Simulation summary

## ordered Cs₀.₅Na₀.₅SrCl₃ (R3)
r2SCAN+rVV10 results
Sr–Cl nearest-neighbor distance: 2.84 Å
Na–Cl nearest-neighbor distance: 2.89 Å
Cs–Cl nearest-neighbor distance: 3.34 Å

## SnAg₂La₂ (Immm)
r2SCAN results
N(EF) with SOC: 0.78 per eV per atom

## ordered RhIn₀.₂Al₀.₈ (P4/mmm)
r2SCAN results
a-axis plasma energy: 4.7 eV
ħω_p,c: 4.6 eV

## BaSrPdSi3 (Fmmm)
r2SCAN results
shear modulus μ: 39.0 GPa
tensile modulus: 97.7 GPa
Poisson ratio: 0.25
D_calc: 4.68 g/cm3
bulk modulus B: 64.3 GPa
universal anisotropic index: 0.34

## PtMg₃La (P2₁/m)
r2SCAN results
ε2 at 0.5 eV excluding the intraband (Drude) term: 80
ε2 at 0.75 eV excluding the intraband (Drude) term: 59
ε2 at 1 eV excluding the intraband (Drude) term: 48
ε2 at 1.25 eV excluding the intraband (Drude) term: 33
ε2 at 1.5 eV excluding the intraband (Drude) term: 26
ε2 at 2 eV excluding the intraband (Drude) term: 16

## FeTi₄Si (P4/mcc)
r2SCAN results
nearest-neighbour spacing d(Fe–Fe): 2.47 Å
nearest-neighbour spacing d(Si–Si): 2.47 Å
Ti–Fe nearest-neighbor distance: 2.59 Å

## Ag₃Cu₂Y₃ (P6̄2m)
r2SCAN results
avg. Bader vol. (Y): 16.2 Å^3
avg. Bader vol. (Cu): 21.0 Å^3
avg. Bader vol. (Ag): 26.0 Å^3

## (012)-oriented BiN₂F₃ surface (P2₁/m), Bi termination above NF
r2SCAN+rVV10 results
direction-averaged surface stress (tensile positive): -0.1 N/m

## TiZr₄Hf₂ (C2/m)
r2SCAN results
resistivity × MFP, worst axis: 13.7 ×10⁻¹⁶ Ω m²

## SnTe (Pnma), at 300 K
r2SCAN+rVV10 results
phononic part of the thermal conductivity: 1.4 W/(m·K)
lattice contribution to thermal conductivity in the isotopically pure limit: 1.4 W/(m·K)
lattice thermal conductivity at a crystallite size of 100 nm: 1.2 W/(m·K)
thermal diffusivity of the lattice: 1.1 mm²/s
CV/V: 1.26 MJ/(m³ K)
heat-capacity-weighted anharmonic linewidth-to-frequency ratio in percent: 1.9
measured: SnTe (Fm-3m): thermal conductivity 9.1 W/(m K) (300 K)

## Y2Te4O11 (C2/c), holes
HSE06 with spin–orbit coupling results
S (600 K, doping 1e+18 cm⁻³): 734 μV/K
S (600 K, doping 1e+19 cm⁻³): 536 μV/K
S (600 K, doping 1e+20 cm⁻³): 339 μV/K
S (600 K, doping 1e+21 cm⁻³): 150 μV/K

## anti-Ruddlesden-Popper Sr₄P₂O (I4/mmm), electron carriers
r2SCAN with spin–orbit coupling results
S (600 K, doping 1e+18 cm⁻³): -456 μV/K
S (600 K, doping 1e+19 cm⁻³): -262 μV/K
S (600 K, doping 1e+20 cm⁻³): -101 μV/K

## Sr3Pd4Zn2 (C2/m)
r2SCAN results
plasma energy: 3.86 eV
r.m.s. Fermi speed: 6.24 ×10⁵ m/s
product of electrical resistivity ρ and carrier mean free path λ: 21.5 ×10⁻¹⁶ Ω m²
minimum plasma energy ħω_p: 3.16 eV
largest intraband plasma frequency: 4.56 eV
resistivity–mean free path product along the best axis: 15.9 ×10⁻¹⁶ Ω m²

## BTe (R3m)
evGW@r2SCAN results
theoretical band gap: 2.37 eV

## Ba4YCuW2O12 (P4/mmm)
HSE06 with spin–orbit coupling results
carrier concentration n = p in the undoped material at 900 K: 6.8e+16 cm^-3

## HfBa₂Se₃S (Immm)
r2SCAN+rVV10 results
mean Bader charge on barium atoms: 1.50 e
mean Bader charge on hafnium atoms: 2.15 e
mean Bader charge on selenium atoms: -1.29 e
mean Bader charge on sulfur atoms: -1.29 e

## KCrCl2F (P4/mmm)
r2SCAN+U results
avg. Bader vol. (K): 20.4 Å^3
avg. Bader vol. (Cr): 10.9 Å^3
avg. Bader vol. (Cl): 29.3 Å^3
avg. Bader vol. (F): 15.0 Å^3

## C₁₀H₈Br₂CuN₂ (C2/c)
r2SCAN+rVV10 results
avg. Bader vol. (N): 12.9 Å^3
avg. Bader vol. (H): 6.2 Å^3
avg. Bader vol. (Cu): 11.9 Å^3
avg. Bader vol. (C): 10.1 Å^3
avg. Bader vol. (Br): 36.3 Å^3

## ordered Cs₀.₅Rb₀.₅CuSe (P2₁/m)
HSE06 results
theoretical smallest valence-to-conduction band separation at the same k-point: 2.62 eV
theoretical band gap with SOC: 2.60 eV

## UH₁₂C₈O₆ (P1̄)
r2SCAN+rVV10 results
energy of exfoliation: 14.9 meV/Å²
energy cost per atom of exfoliating a layer: 33 meV atom⁻¹
monolayer ionization energy: 7.33 eV
electron affinity of an isolated layer: 4.47 eV

## C₁₆H₁₂O₂ (P2₁)
r2SCAN+rVV10 shifted to the HSE06 gap results
long-wavelength limit of the optical refractive index n∞: 1.81
ε_inf: 3.26
optical constant n at 589 nm: 1.86
birefringence Δn at long wavelengths: 0.188
birefringence Δn at 589 nm: 0.219
Abbe number: 19

## BeOsW (Ima2)
r2SCAN, quasi-harmonic to first order results
c-axis CTE at 300 K (r2SCAN): 5.4 ppm/K

## Pd₉CrSb₂ (P4/mmm)
r2SCAN results
remark: metallic, and in good metals electrons carry most of the heat
B/G: 2.92
vl: 4.63 km s⁻¹
transverse speed of sound: 2.25 km s⁻¹
mean sound velocity vm: 2.52 km s⁻¹
Debye temp.: 300 K
minimum lattice thermal conductivity: 0.81 W/(m·K)

## In₂Rh₃S₂ (R3̄m)
r2SCAN with the coupling to phonons results
r2SCAN electronic specific heat coefficient γ, including any spin-orbit correction: 10.89 mJ/(mol K²)